ThPH in P63/mmc | LDA | mass density: 8.79 g/cm3 | E_hull (compound itself excluded from the hull): -153 meV atom⁻¹
U4Zr5C9 in C2/m | r2SCAN | mass density: 9.88 g/cm3 | E_hull (compound itself excluded from the hull): 12 meV atom⁻¹ | cohesive energy of the solid: 7.28 eV/atom | density of states at the Fermi level: 0.43 per eV per atom
Hf4NbN4 in I4/m | PBEsol | mass density: 12.89 g/cm3 | E_hull (compound itself excluded from the hull): 30 meV atom⁻¹ | density of states at the Fermi level: 0.33 per eV per atom
Tm6Cu2Al in Immm | r2SCAN+rVV10 | mass density: 9.03 g/cm3 | E_hull (compound itself excluded from the hull): 13 meV atom⁻¹ | density of states at the Fermi level: 0.72 per eV per atom
GaTa3N6 in Ia-3 | r2SCAN | mass density: 10.18 g/cm3 | E_hull (compound itself excluded from the hull): 134 meV atom⁻¹ | cohesive energy of the solid: 6.56 eV/atom
KHg2F6 in R32 | PBEsol | mass density: 5.60 g/cm3 | E_hull (compound itself excluded from the hull): 33 meV atom⁻¹ | density of states at the Fermi level: 0.26 per eV per atom
Mn3Al10 in P63/mmc | r2SCAN | mass density: 3.75 g/cm3 | E_hull (compound itself excluded from the hull): -12 meV atom⁻¹ | cohesive energy of the solid: 3.72 eV/atom | density of states at the Fermi level: 0.33 per eV per atom [measured: density = 3.708 g/cm³ (X-ray)]
NbMo in Pm-3m | r2SCAN | mass density: 9.40 g/cm3 | E_hull (compound itself excluded from the hull): -2 meV atom⁻¹ | cohesive energy of the solid: 6.16 eV/atom | density of states at the Fermi level: 0.55 per eV per atom
Sc4Ti3WN8 in Pmmn | r2SCAN | mass density: 6.25 g/cm3 | cohesive energy of the solid: 6.66 eV/atom | density of states at the Fermi level: 0.21 per eV per atom
HfPtSe2Te2 in P3m1 | r2SCAN+D3(BJ) | mass density: 8.354 g/cm3 | mean NN distance: 2.663 Å | lattice parameter a: 3.856 Å | lattice parameter c: 12.14 Å | ⟨d⟩ from the Hf site to its 6 NNs: 2.770 Å
LaBi2O4Br in P21/c | r2SCAN | mass density: 7.58 g/cm3 | E_hull (compound itself excluded from the hull): 6 meV atom⁻¹ | cohesive energy of the solid: 4.77 eV/atom
Bi3Te2Se2 in C2/m | r2SCAN+rVV10 | mass density: 7.49 g/cm3 | E_hull (compound itself excluded from the hull): 76 meV atom⁻¹ | cohesive energy of the solid: 2.83 eV/atom | density of states at the Fermi level: 0.37 per eV per atom
ScAuZnAl in F-43m | r2SCAN | mass density: 8.242 g/cm3 | mean NN distance: 2.797 Å | lattice parameter a: 6.459 Å | ⟨d⟩ from the Au site to its 8 NNs: 2.797 Å
Gd3Y3Fe23 in R3m | r2SCAN | mass density: 7.53 g/cm3 | E_hull (compound itself excluded from the hull): -4 meV atom⁻¹ | cohesive energy of the solid: 4.56 eV/atom | density of states at the Fermi level: 0.35 per eV per atom
MgZnSnIrSbO8 in P21 | r2SCAN | mass density: 6.99 g/cm3 | E_hull (compound itself excluded from the hull): 91 meV atom⁻¹ | cohesive energy of the solid: 4.65 eV/atom
CuZn7Ni8O16 in C2/m | HSE06 | mass density: 6.86 g/cm3 | E_hull (compound itself excluded from the hull): 79 meV atom⁻¹
SrLaAuTe2S in Cmcm | r2SCAN+rVV10 | mass density: 6.82 g/cm3
Pt2IrAg in Pmmm | r2SCAN | mass density: 18.62 g/cm3 | mean NN distance: 2.718 Å | lattice parameter a: 2.763 Å | b: 3.955 Å | lattice parameter c: 5.633 Å | ⟨d⟩ from the Pt site to its 12 NNs: 2.793 Å
Hf2AlSi in Amm2 | r2SCAN | mass density: 9.52 g/cm3 | E_hull (compound itself excluded from the hull): 51 meV atom⁻¹ | cohesive energy of the solid: 5.91 eV/atom | density of states at the Fermi level: 0.47 per eV per atom
MoO3 in Ama2 | r2SCAN+U | mass density: 3.76 g/cm3 | E_hull (compound itself excluded from the hull): 69 meV atom⁻¹ [measured: MoO3 (molybdite, Pnma): density = 4.71 g/cm³ (299 K, X-ray density)]
TaOs4Al3 in I4/mmm | r2SCAN | mass density: 15.01 g/cm3 | E_hull (compound itself excluded from the hull): 12 meV atom⁻¹ | cohesive energy of the solid: 6.95 eV/atom | density of states at the Fermi level: 0.56 per eV per atom
amorphous Sb33Se67 | r2SCAN+rVV10 (remark: a learned potential made the glass) | ρ: 5.111 g/cm3 | Young modulus: 19.5 GPa | mean number of nearest neighbours: 2.51 | mean bond length: 2.619 Å | ΔE_form: -0.131 eV/atom
amorphous HfO2-Ta2O5-Al2O3-ZrO2 (16.4 mol% Ta2O5, 10.1 mol% ZrO2 and 9.4 mol% Al2O3, balance HfO2) | r2SCAN+rVV10 (remark: a learned potential made the glass) | ρ: 8.001 g/cm3 | Young modulus: 130.239 GPa | mean cation coordination number: 6.100 | mean bond length: 2.048 Å | ΔE_form: -3.452 eV/atom
NiB31N32 in C2 | r2SCAN+rVV10 | mass density: 2.42 g/cm3 | cohesive energy of the solid: 6.81 eV/atom
SnHfSi2O7 in C2 | r2SCAN | mass density: 5.548 g/cm3 | mean NN distance: 1.723 Å | lattice parameter a: 7.013 Å | b: 8.668 Å | lattice parameter c: 4.661 Å | β angle of the conventional unit cell: 100.5 °
Ba2MgAs2 in Ibam | r2SCAN | mass density: 4.64 g/cm3 | E_hull (compound itself excluded from the hull): -23 meV atom⁻¹ | cohesive energy of the solid: 3.57 eV/atom
Ba5NiO2 in P-3m1 | r2SCAN | mass density: 4.73 g/cm3 | E_hull (compound itself excluded from the hull): 126 meV atom⁻¹ | cohesive energy of the solid: 3.84 eV/atom | density of states at the Fermi level: 0.53 per eV per atom
ordered Sc3Te0.5Se1.5 in P21/m | r2SCAN | mass density: 4.71 g/cm3
AuTh2Nb3O12 in C2/c | r2SCAN | mass density: 7.74 g/cm3 | E_hull (compound itself excluded from the hull): 95 meV atom⁻¹ | cohesive energy of the solid: 6.82 eV/atom
KNa2GdI6 in R3 | r2SCAN+rVV10 | mass density: 4.09 g/cm3 | E_hull (compound itself excluded from the hull): 32 meV atom⁻¹ | cohesive energy of the solid: 3.16 eV/atom
ordered Mg0.5Zn0.5Al2O4 in R-3m | r2SCAN | mass density: 4.10 g/cm3 | E_hull (compound itself excluded from the hull): 0 meV atom⁻¹ | cohesive energy of the solid: 5.95 eV/atom
amorphous Ga20Se16Si34Te30 | r2SCAN+rVV10 (remark: a learned potential made the glass) | ρ: 4.34 g/cm3